Simulation summary

formula, symmetry, functional, result
tetragonal MgCrRu2, #123, r2SCAN, unit-cell volume (Z = 1) 55.08 Å³
tetragonal Al2GeO, #122, r2SCAN, unit-cell volume 251.6 Å³; number of formula units Z 4; volume per atom 15.72 Å³
Ag44O15, P-42m, r2SCAN, unit-cell volume (Z = 1) 1018 Å³; volume per atom 17.26 Å³
rhombohedral Al3Se2, #166, PBEsol, "unit-cell volume (hexagonal axes, Z = 3) 291.6 Å³"